Computed values

Q: What does r2SCAN give for monoclinic YSi2 [C2/m, no. 12]?
A: The average frequency weighted by the Y partial VDOS is 150 cm⁻¹ and the average frequency weighted by the Si partial VDOS is 284 cm⁻¹.

Task: estimate the r2SCAN result for trigonal Li3SmSb2 [P-3m1, no. 164].
Answer: average frequency weighted by the Li partial VDOS 298 cm⁻¹, average frequency weighted by the Sm partial VDOS 92 cm⁻¹ and average frequency weighted by the Sb partial VDOS 105 cm⁻¹

Task: estimate the r2SCAN result for triclinic CuRu2(P2O7)2 [P-1, no. 2].
Answer: average frequency weighted by the Cu partial VDOS 127 cm⁻¹, average frequency weighted by the Ru partial VDOS 257 cm⁻¹, average frequency weighted by the P partial VDOS 623 cm⁻¹ and average frequency weighted by the O partial VDOS 526 cm⁻¹

Task: estimate the r2SCAN result for MnGeN2 [Pna21].
Answer: average frequency weighted by the Mn partial VDOS 195 cm⁻¹, average frequency weighted by the Ge partial VDOS 273 cm⁻¹ and average frequency weighted by the N partial VDOS 567 cm⁻¹

Q: What does r2SCAN give for Zr5AlSb3 [P63/mcm]?
A: The average frequency weighted by the Zr partial VDOS is 160 cm⁻¹, the average frequency weighted by the Al partial VDOS is 304 cm⁻¹ and the average frequency weighted by the Sb partial VDOS is 135 cm⁻¹.

Q: What does r2SCAN+rVV10 give for orthorhombic Hg2CdSe2S [Cmc21, no. 36]?
A: The average frequency weighted by the Hg partial VDOS is 57 cm⁻¹, the average frequency weighted by the Cd partial VDOS is 97 cm⁻¹, the average frequency weighted by the Se partial VDOS is 147 cm⁻¹ and the average frequency weighted by the S partial VDOS is 242 cm⁻¹.

Task: estimate the r2SCAN result for tetragonal La2Hf2O5Se2 [I4/mmm, no. 139].
Answer: average frequency weighted by the La partial VDOS 132 cm⁻¹, average frequency weighted by the Hf partial VDOS 165 cm⁻¹, average frequency weighted by the O partial VDOS 398 cm⁻¹ and average frequency weighted by the Se partial VDOS 147 cm⁻¹

Task: estimate the r2SCAN+rVV10 result for monoclinic Bi3InSn2Se8 [C2/m, no. 12].
Answer: average frequency weighted by the Bi partial VDOS 74 cm⁻¹, average frequency weighted by the In partial VDOS 101 cm⁻¹, average frequency weighted by the Sn partial VDOS 84 cm⁻¹ and average frequency weighted by the Se partial VDOS 123 cm⁻¹

Q: What does r2SCAN+rVV10 give for trigonal InGeAsS [P3m1, no. 156]?
A: The average frequency weighted by the In partial VDOS is 120 cm⁻¹, the average frequency weighted by the Ge partial VDOS is 183 cm⁻¹, the average frequency weighted by the As partial VDOS is 165 cm⁻¹ and the average frequency weighted by the S partial VDOS is 246 cm⁻¹.

Task: estimate the r2SCAN+rVV10 result for monoclinic BaTe2F10 [C2/c, no. 15].
Answer: average frequency weighted by the Ba partial VDOS 95 cm⁻¹, average frequency weighted by the Te partial VDOS 192 cm⁻¹ and average frequency weighted by the F partial VDOS 286 cm⁻¹

Q: What does r2SCAN+rVV10 give for tetragonal CmTeCl [P4/nmm, no. 129]?
A: The average phonon frequency is 124 cm⁻¹, the Debye temp. (from avg. phonon frequency) is 238 K, the maximum phonon gap is 0 cm⁻¹, the zero-point energy correction is 23.0 meV atom⁻¹ and the specific heat cv at 298 K is 0.176 J/g·K.

Task: estimate the r2SCAN+rVV10 result for monoclinic C3H5AgOS2 [P21/c, no. 14].
Answer: average frequency weighted by the Ag partial VDOS 77 cm⁻¹, average frequency weighted by the H partial VDOS 1663 cm⁻¹, average frequency weighted by the C partial VDOS 770 cm⁻¹, average frequency weighted by the O partial VDOS 555 cm⁻¹ and average frequency weighted by the S partial VDOS 268 cm⁻¹